Simulation summary

rhombohedral SiGe (R3m) by DFT (r2SCAN) => unit cell volume (hexagonal axes) 896.8 Å³, number of formula units Z 21